Simulation summary

At the r2SCAN+rVV10 level, Pt(111) on Al2O3(100) (β-gallia structure) (remark: this method failed a lab check: a work of adhesion's change between two substrates) shows a work of separation of 0.70 J/m², a work of adhesion (at most twice the metal's surface energy) of 0.70 J/m² and a contact angle of 132 degrees. When Pt on Al2O3 is measured, the work of adhesion is 1.817 J/m² (solid metal, grain boundary groove). According to r2SCAN+rVV10, a W(100) (Im-3m)/NaF(100) (Fm-3m) junction, lattice match 2 (remark: this method failed a lab check: work of separation) has a work of separation of 0.583 J/m². According to r2SCAN+rVV10, Fm-3m Co2FeAl(110) on F-43m BAs(110), fit 2 (remark: this method failed a lab check: work of separation) has a work of separation of 2.51 J/m². At the r2SCAN+rVV10 level, P-3m1 CaMg2N2(0001) on R-3m RbLuO2(0001) shows a work of separation of 0.18 J/m², a shortest distance across of 3.98 Å and an interface dipole of 0.62 eV. At the r2SCAN+rVV10 level, a Ga2O3(100) (C2/m)/AlInN2(010) (Pmc2_1) [wurtzite (10-10)] junction shows a work of separation of 1.59 J/m², a shortest distance across of 1.96 Å and an interface dipole of 0.310 eV. At the r2SCAN+rVV10 level, a Ca2ZnN2(001) (I4/mmm)/In2S3(001) (I4_1/amd) junction shows a work of separation of 0.874 J/m², a shortest distance across of 2.14 Å and an interface dipole of -3.05 eV. At the r2SCAN+rVV10 level, R3m MoS2(0001) on I4/mmm Sr3Ti2O7(001) shows a work of separation of 0.44 J/m², a shortest distance across of 3.21 Å and an interface dipole of 0.83 eV. According to r2SCAN+rVV10, P63/mmc La(0001) on Fm-3m LiCl(100) (remark: this method failed a lab check: work of separation) has a work of separation of 0.30 J/m². According to r2SCAN+rVV10, a ZrIr3(100) (Pm-3m)/BaPd(010) (Cmcm) junction has a work of separation of 2.40 J/m², a shortest distance across of 2.70 Å and a contact potential of 2.98 eV. According to r2SCAN+rVV10, a SiTe2(01-11) (P-3m1)/TiSi(110) (Pnma) junction has a work of separation of 1.56 J/m², a shortest distance across of 2.54 Å and a contact potential of 0.333 eV. According to r2SCAN+rVV10, a Hf2Si(101) (I4/mcm)/ZnP2(001) (P4_32_12) junction (remark: this method failed a lab check: work of separation) has a work of separation of 2.22 J/m². At the r2SCAN+rVV10 level, a TiB2(0001) (P6/mmm)/Ti(10-11) (P6_3/mmc) junction, lattice match 4 shows a work of separation of 8.81 J/m², a shortest distance across of 2.29 Å and a contact potential of 2.22 eV. At the r2SCAN+rVV10 level, a V3B4(112) (Immm)/Pd(111) (Fm-3m) junction shows a work of separation of 4.28 J/m², a shortest distance across of 2.06 Å and a contact potential of -0.51 eV. At the r2SCAN+rVV10 level, Fm-3m GeTe(100) on Pm-3m BaSnO3(100) shows a work of separation of 1.07 J/m², a shortest distance across of 2.13 Å and an interface dipole of 0.499 eV. At the r2SCAN+rVV10 level, a Na3OCl(100) (Pm-3m)/SrSe(100) (Fm-3m) junction shows a work of separation of 1.42 J/m², a shortest distance across of 2.40 Å and an interface dipole of -0.509 eV. According to r2SCAN+rVV10, P21212 Pd7Se4(100) on P-3m1 Sb2Te(0001) has a work of separation of 1.44 J/m² and a shortest distance across of 2.55 Å.